Task: estimate the HSE06 result for a substitutional germanium impurity at the arsenic site (Ge_As) in Ti2RhIrAs2 [Pm, no. 6] (Wyckoff site 1b, x = 0.62, y = 0.5, z = 0.38).
Answer: acceptor ionization energy (0/-) 0.02 eV and (0/-) level's depth below the conduction band minimum 1.71 eV

Q: What does r2SCAN give for Fe2CoNiN [P4/mmm, no. 123]?
A: The free-carrier plasma energy without interband screening is 3.76 eV, the lowest plasmon energy is 12.56 eV, the quasi-static Q_LSPR (−ε1/ε2) at 633 nm is 0.00, the solar absorptance of an opaque sample is 47 %, the T_vis of a 10 nm film is 30 % and the energy width ΔE of the hyperbolic window is 0.00 eV.

Task: estimate the r2SCAN+rVV10 with HSE06 band edges result for AlP(100) (F-43m) on a LaCuOSe(102) (P4/nmm) substrate.
Answer: valence band discontinuity ΔEv (positive if higher in AlP) -0.382 eV and conduction band discontinuity ΔEc (positive if higher in AlP) -0.741 eV

Task: estimate the HSE06 result for a substitutional gallium impurity at the silicon site (Ga_Si) in Os2Si3 [Pbcn, no. 60] (8d site (0.13, 0.4, 0.4)).
Answer: acceptor ionization energy (0/-) 0.00 eV and (0/-) level's depth below the conduction band minimum 1.42 eV

Task: estimate the r2SCAN shifted to the HSE06 gap result for Na3HoTm2S6 [C2/m].
Answer: long-wavelength limit of the optical refractive index n∞ 2.21, ε_inf 4.86, optical constant n at 589 nm 2.30, birefringence in the long-wavelength limit 0.111, Δn at 589 nm 0.137 and Abbe number (νd) 17

Task: estimate the the study of a defect (r2SCAN, against HSE06's band edges) result for a fluorine interstitial defect (F_i) in La2Mo2O9 [P1, no. 1].
Answer: mid-gap defect formation energy in the most favourable chemical-potential limit 0.97 eV and energy to form the interstitial from its elemental reservoir at a mid-gap Fermi level -2.32 eV

Task: estimate the r2SCAN+rVV10 result for C6H6CoNO3P [P-1].
Answer: ratio of bulk modulus to shear modulus 2.12, longitudinal sound velocity 3.83 km/s, sound velocity vT (shear mode) 2.06 km/s, Debye velocity 2.30 km/s, Debye temperature TD 320 K and κL,min 0.97 W/(m K)

Q: What does r2SCAN give for LiVF6 [C2/m]?
A: The hole effective mass along the b axis is 2.8 m_e and the c-axis hole mass mh,c is 3.2 m_e.

Task: estimate the r2SCAN result for BaSr5O6 [C2/m, no. 12].
Answer: incompressibility 90 GPa

Q: What does perturbation theory (r2SCAN) give for Zn3Al2Se6 [R3, no. 146]?
A: The ε_inf specified in the AMSET settings is 5.8.

Q: What does r2SCAN give for Li6CuB4O10 [P1]?
A: The conduction-band effective mass is 25.00 m_e.

Q: What does r2SCAN+rVV10 give for C28H22Cl4N2Pt [P-1, no. 2]?
A: The nitrogen electric field gradient (Vzz) is -1.57 ×10²¹ V/m², the EFG asymmetry (N) is 0.16, the unsigned quadrupole coupling constant (QCC) of N is 0.778 MHz and the N NQR frequency ν_NQR (highest line) is 0.614 MHz.

Task: estimate the r2SCAN result for CoPd4Pt5 [P4/mmm, no. 123].
Answer: E_f -0.07 eV/atom

Q: What does r2SCAN give for TiAl [I41/amd]?
A: The ωp is 2.89 eV, the vF,rms is 3.60 ×10⁵ m/s, the ρλ is 22.6 ×10⁻¹⁶ Ω m², the ħω_p,min is 2.74 eV, the ωp,max is 3.19 eV and the ρλ along the most favorable axis is 18.2 ×10⁻¹⁶ Ω m².

Task: estimate the r2SCAN result for Zr2GeC MAX phase [P6_3/mmc, no. 194].
Answer: real part of the dielectric function at 633 nm 3.4 and imaginary relative permittivity (2nk) at 633 nm 21

Task: estimate the HSE06 result for the (100) surface of Cu2HgSiS4 [I-42m] (5.4 Å film).
Answer: theoretical energy gap 1.79 eV

Task: estimate the HSE06 result for K2YNb6Cl18 [R-3, no. 148].
Answer: theoretical energy gap 0.90 eV

Q: What does r2SCAN+U+rVV10 give for Rb3TiCl4F2 [I4/mmm, no. 139]?
A: The total magnetic moment per atom is 0.00 Bohr magnetons per atom.

Q: What does r2SCAN give for the dilute limit of Mn doping in ScAu [Pm-3m, no. 221] (remark: it replaces Au)?
A: The enthalpy of solution at saturation is 0.14 eV, the ΔV on adding the solute is 1.4 Å³ per solute atom and the magnetic moment of the solute atom is 4.2 Bohr magnetons.

Q: What does r2SCAN+rVV10 give for NdAlBi2 [I4/mcm] (remark: 4f moments left out)?
A: The total magnetic moment per atom is 0.00 Bohr magnetons per atom.

Q: What does HSE06 give for a substitutional selenium impurity at the phosphorus site (Se_P) in Ba3SnP3 [P2_1/c, no. 14] (crystallographic site 4e, x/a = 0.26, y/b = 0.7, z/c = 0.87)?
A: The (+/-) level relative to the valence band maximum is 1.00 eV and the (+/-) level's depth below the conduction band minimum is 0.38 eV.

Q: What does r2SCAN+rVV10 give for Cs3RbBr4 [Cmmm]?
A: The electron occupation of the 5p subshell per cesium atom is 6.0, the VBM-referenced center of mass of the occupied Cs 5p partial DOS is -6.24 eV, the electron occupation of the 4p subshell per rubidium atom is 6.0, the VBM-referenced center of mass of the occupied Rb 4p partial DOS is -8.83 eV, the electron occupation of the 4p subshell per bromine atom is 5.8 and the VBM-referenced center of mass of the occupied Br 4p partial DOS is -0.31 eV.

Q: What does vdW-DF-cx give for Re2PS4I2 [P-1, no. 2]?
A: The atomic volume is 27.1 Å³ per atom.

Task: estimate the r2SCAN result for Ba4GaO [Pmn2_1, no. 31].
Answer: ρλ figure of merit along the worst transport axis 83.9 ×10⁻¹⁶ Ω m² and spin polarization P of the electric current -3 %